First-principles data

compound	symmetry	theory	result
LiAu2	I4/mmm	r2SCAN	unit cell volume (Z = 2) 96.48 Å³
α-quartz SiO2	P3221	r2SCAN+rVV10	unit cell volume 110.4 Å³; number of atoms in the cell 9; volume per atom 12.27 Å³
3R-NbSe2	-	optB88-vdW	unit cell volume (hexagonal axes, 9 atoms) 207.3 Å³
SrCa2Pb4S7	C2/m	r2SCAN+rVV10	unit cell volume (Z = 2) 716.2 Å³; volume per atom 25.58 Å³
MnPd4Zn3	No. 47	r2SCAN+rVV10	unit cell volume 112.0 Å³; number of atoms in the cell 8; volume per atom 14.00 Å³
Sc2AlN3	No. 164	PET-OMat-S (machine-learned potential)	unit-cell volume 126.0 Å³; number of atoms in the cell 12
Y3Mg2H4	I4/mmm	r2SCAN	unit cell volume (18 atoms) 299.2 Å³
1T-ZrS2	-	r2SCAN	unit cell volume (Z = 1) 71.97 Å³